Simulation summary

LiPrO2 (space group P21/c), Pr vacancy by r2SCAN with HSE06 band edges (remark: further charges may be stable) => FWHM at 300 K of the luminescence from electron capture by a centre of charge -2 0.67 eV
KPtIO6 (space group P312) by DFT (r2SCAN) => V/N 16 Å3/atom
Zr2B3 (space group Cmcm) by hybrid DFT (HSE06) => bulk modulus K 218 GPa
Co2Ge3 (space group P-3m1), non-spin-polarized by DFT (r2SCAN) => V/N 14 Å3/atom
C34H20N2O8 (space group P-1) by r2SCAN+rVV10 => 2p-projected electron count per N site in the occupied bands 3.0, N 2p-band center vs. VBM (occupied states) -6.09 eV
Sr3Ag2Mg2P4 (space group P-3m1) by hybrid DFT (HSE06) => lowest zone-center optical phonon frequency (negative if imaginary) 56.39 1/cm
In2CrSnBr6 (space group P-1) by r2SCAN+U+rVV10 => effective mass of holes at 16° to the b-axis 5.1 m_e, mh* at 9° from [11−1] 8.9 m_e, mh* (26° from a*) 29 m_e
DyCoB4 (space group Pbam) by a learned potential, Reuss's bound at 300 K, on a structure that the potential relaxed and DFT didn't => Reuss bulk modulus at 300 K from a machine-learning interatomic potential 200.8 GPa
Po3Bi2 (space group R-3m), ultrathin sheet, layer count 3 by r2SCAN+D4 => cleaving energy 0.3 J/m2
NbRh2Cu (space group P4/mmm) by DFT (r2SCAN) => DOS near EF (about ±0.2 eV) 0.233 states/eV per atom, average Fermi velocity 5.133 10⁵ m/s
Sr2GaTaO6 (space group C2/m), at 600 K by DFT (r2SCAN) => median free path of the heat carriers 1.3 nm, κ-weighted median phonon speed 2.8 km s⁻¹, median relaxation time of heat-carrying phonons 0.59 ps
AlB2-type vanadium diboride (space group P6/mmm) by vdW-DF3-opt2 => E_f -0.8 eV atom⁻¹; vs expt.: formation enthalpy -203.9 kJ/mol, or -0.7044 eV/atom (hexagonal)
La3PdGa5O14 (space group P321), free carriers (electrons) by r2SCAN with spin–orbit coupling (remark: The electrons are so heavy that they may hop rather than move in bands, which the calculation assumes) => Seebeck coefficient at 300 K and a carrier concentration of 1e+18 cm⁻³ -752 uV/K, Seebeck coefficient at 300 K and a carrier concentration of 1e+19 cm⁻³ -554 uV/K, Seebeck coefficient at 300 K and a carrier concentration of 1e+20 cm⁻³ -355 uV/K, Seebeck coefficient at 300 K and a carrier concentration of 1e+21 cm⁻³ -154 uV/K
Y2AgAuO4 (space group P-6m2) by DFT (r2SCAN) => 298 K rms displacement ⟨u_c²⟩^(1/2) of silver atoms 0.082 angstrom, rms displacement of Ag perpendicular to c at 298 K 0.160 angstrom, 298 K rms displacement ⟨u_c²⟩^(1/2) of yttrium atoms 0.122 angstrom, rms displacement of Y perpendicular to c at 298 K 0.070 angstrom, 298 K rms displacement ⟨u_c²⟩^(1/2) of gold atoms 0.080 angstrom, rms displacement of Au perpendicular to c at 298 K 0.114 angstrom
Bi4GeS7 (space group Cm) by r2SCAN+rVV10 => 6s-projected electron count per Bi site in the occupied bands 2.0, Bi 6s-band center vs. VBM (occupied states) -10.44 eV, 6p-projected electron count per Bi site in the occupied bands 2.2, 4s-projected electron count per Ge site in the occupied bands 1.9, Ge 4s-band center vs. VBM (occupied states) -6.31 eV, 4p-projected electron count per Ge site in the occupied bands 1.8
Bi2FePdO6 (space group P21/c) by r2SCAN+U => Bader partial charge averaged over Bi sites 1.98 e, Bader partial charge averaged over Fe sites 1.88 e, Bader partial charge averaged over Pd sites 1.21 e, Bader partial charge averaged over O sites -1.18 e
Ca2Ni6P5 (space group I4/mmm) by DFT (r2SCAN) => Ca-3d N(EF) per eV per Ca atom 0.26, Ni-3d N(EF) per eV per Ni atom 0.69, P-3p N(EF) per eV per P atom 0.33
ScGa5As (space group Cm) by DFT (r2SCAN) => crystal density 5.59 g/cm^3, E_compound − E_competing phases 62 meV/atom, cohesive energy of the solid 3.41 eV atom⁻¹, N(EF) 0.23 per eV per atom
Sc6AgAl2 (space group P42/mnm) by DFT (r2SCAN) => V/N 22 Å3/atom
Cu2CdO4 (space group I4_1/a), positive charge carriers (holes) by r2SCAN with spin–orbit coupling (remark: The undoped crystal's own electrons and holes change the coefficient by 10 μV/K or more up to 10¹⁹ per cm³ at 600 K and up to 10²⁰ at 900 K, and the second set's often at heavier doping and lower temperature too. Those values, of which some even have their sign reversed, hang on the gap, and on giving electrons and holes the same relaxation time. r2SCAN usually makes a gap too narrow. HSE06 gives these bands a gap of 1.76 eV) => Seebeck coefficient at 600 K and a carrier concentration of 1e+18 cm⁻³ -83 uV/K, Seebeck coefficient at 600 K and a carrier concentration of 1e+19 cm⁻³ 486 uV/K, Seebeck coefficient at 600 K and a carrier concentration of 1e+20 cm⁻³ 359 uV/K, Seebeck coefficient at 600 K and a carrier concentration of 1e+21 cm⁻³ 175 uV/K
Pd2PtZn5 (space group I4/mmm) by DFT (r2SCAN) => calculated band gap 0.0 eV
zinc-blende indium phosphide (space group F-43m), gallium-on-phosphorus substitution by hybrid DFT (HSE06) => metastable (+4/+3) level relative to the valence band maximum 0.31 eV, metastable (+4/+3) level's depth below the conduction band minimum 1.04 eV
UNI (space group P4/nmm) by r2SCAN+rVV10 => first-neighbor distance r(U–N) 2.27 angstrom, first-neighbor distance r(U–I) 3.39 angstrom
film of TlBiTe2 (10-14) [R-3m] on BeTe (110) [F-43m] by r2SCAN+rVV10 with HSE06 band edges => CBO (TlBiTe2 − BeTe) -1.82 eV
ScRhPtIn (space group I-4m2) by vdW-DF3-opt2 => DOS near EF (about ±0.2 eV) 0.306 states/eV per atom, average Fermi velocity 6.666 10⁵ m/s
Ni2CuAl3 (space group P4/mmm), (100) surface plane, terminated by a half-occupied layer of Ni2Cu, with 3 Al beneath by DFT (r2SCAN) => out-of-plane displacement of outer nickel atoms (positive away from the slab centre) -0.18 angstrom, out-of-plane displacement of outer copper atoms (positive away from the slab centre) -0.14 angstrom
2D heterostructure WSSe/PtTeS by HSE06 with r2SCAN's spin-orbit shift (remark: unreliable, as it has next to no gap) => calculated Eg(PtTeS) 1.23 eV, calculated Eg(WSSe) 1.90 eV
Ta7In (space group Cmmm), at 6 GPa by DFT (PBEsol) => V/N 17 Å3/atom
Sr4GaSn3 (space group Amm2) by DFT (r2SCAN) => shear modulus of elasticity 27 GPa, Young's modulus (Y) 64 GPa
Cs2Cu3TiF12 (space group R-3m) by r2SCAN+U => E_f -2.7 eV atom⁻¹
RbTlRhCl6 (space group P312) by r2SCAN+rVV10 => calculated Eg^dir 0.38 eV, calculated band gap including spin-orbit coupling 0.31 eV
LiNa2VSe4 (space group I-42m) by hybrid DFT (HSE06) => calculated band gap 1.7 eV